Computed values

La2B5 (space group P4/mbm) by a learned potential, on a structure that the potential relaxed and DFT didn't → equilibrium volume V_0 from ML force field relaxation only (no DFT relaxation) 14.36 Å³ per atom, MLIP formation energy (MLIP-relaxed structure, no DFT relaxation) -0.484 eV per atom, ML-potential decomposition energy (negative if stable, structure relaxed by the potential and not by DFT) 59 meV/atom
LiBeGe14Bi (space group F-43m) by a learned potential, on a structure that the potential relaxed and DFT didn't → equilibrium volume V_0 from ML force field relaxation only (no DFT relaxation) 21.86 Å³ per atom, MLIP formation energy (MLIP-relaxed structure, no DFT relaxation) 0.040 eV per atom, ML-potential decomposition energy (negative if stable, structure relaxed by the potential and not by DFT) 91 meV/atom
Zr6Ga3Ge7AsTe (space group Pmm2) by a learned potential, on a structure that the potential relaxed and DFT didn't → equilibrium volume V_0 from ML force field relaxation only (no DFT relaxation) 18.59 Å³ per atom, MLIP formation energy (MLIP-relaxed structure, no DFT relaxation) -0.705 eV per atom, ML-potential decomposition energy (negative if stable, structure relaxed by the potential and not by DFT) 34 meV/atom
CaMgCuAl (space group F-43m) by a learned potential, on a structure that the potential relaxed and DFT didn't → equilibrium volume V_0 from ML force field relaxation only (no DFT relaxation) 19.38 Å³ per atom, MLIP formation energy (MLIP-relaxed structure, no DFT relaxation) -0.026 eV per atom, ML-potential decomposition energy (negative if stable, structure relaxed by the potential and not by DFT) 193 meV/atom
Cs2AgCu2BeF10 (space group Cm) by a learned potential, on a structure that the potential relaxed and DFT didn't → equilibrium volume V_0 from ML force field relaxation only (no DFT relaxation) 15.55 Å³ per atom, MLIP formation energy (MLIP-relaxed structure, no DFT relaxation) -2.361 eV per atom, ML-potential decomposition energy (negative if stable, structure relaxed by the potential and not by DFT) 3 meV/atom
Ag7TlTe (space group P4/nmm) by a learned potential, on a structure that the potential relaxed and DFT didn't → equilibrium volume V_0 from ML force field relaxation only (no DFT relaxation) 20.01 Å³ per atom, MLIP formation energy (MLIP-relaxed structure, no DFT relaxation) -0.036 eV per atom, ML-potential decomposition energy (negative if stable, structure relaxed by the potential and not by DFT) 32 meV/atom